DFT results

| Crystal | Space group | System | Theory | Density of electronic states g(E) within roughly 0.2 eV on either side of the Fermi level [states/eV per atom] | avg. Fermi velocity v$_F$ [10⁵ m/s] | Direction-averaged Drude plasma frequency [eV] | Unscreened plasma energy in the basal plane [eV] | c-axis unscreened plasma energy [eV] | Orientationally averaged ρλ figure of merit [10⁻¹⁶ Ω m²] |
|---|---|---|---|---|---|---|---|---|---|
| tetragonal MoTaW$_2$ | P4/mmm | on the lattice of TiTaW2 | PBEsol | 0.379 | 7.856 | 6.961 | 6.916 | 7.049 | 9.911 |